DFT results

ordered Cd0.25Hg0.25Zn0.5Te0.5Se0.5 (Cm) by DFT-HSE06 -> highest zone-center phonon frequency of the computed cell 202.9 cm⁻¹, alloy formation enthalpy from the Cm parent compounds CdHgZn2Te4 and CdHgZn2Se4 13.96 meV per atom
KAgZn3S4 (Cm) by DFT-r2SCAN -> highest zone-center phonon frequency of the computed cell 354.3 cm⁻¹
CuAgGa4As2Te4 (C222) by WC -> highest zone-center phonon frequency of the computed cell 246.1 cm⁻¹, alloy formation enthalpy from the I-4m2 parent compounds CuGa2AsTe2 and AgGa2AsTe2 4.774 meV per atom
ordered BiSBr0.5Cl0.5 (Pmm2) by rVV10 -> highest zone-center phonon frequency of the computed cell 268.8 cm⁻¹
Sr3CaSO3 (Pm-3m) by DFT-PBEsol -> highest zone-center phonon frequency of the computed cell 357.0 cm⁻¹, Poisson's ratio (Voigt–Reuss–Hill average) 0.227, polycrystalline longitudinal elastic wave velocity vl 5.880 km/s, polycrystalline transverse sound velocity 3.496 km/s, θD from elastic constants 430.9 K
PtSn (Pnma) by MACE-MPA-0 (machine-learned potential) -> highest zone-center phonon frequency of the computed cell 171.3 cm⁻¹
Hf3SiO8 (I-42m) by DFT-r2SCAN -> highest zone-center phonon frequency of the computed cell 856.5 cm⁻¹
NiPt7Sn8 (P-3m1) by DFT-PBEsol -> highest zone-center phonon frequency of the computed cell 214.4 cm⁻¹, alloy formation enthalpy from the P63/mmc parent compounds PtSn and NiSn 1.672 meV per atom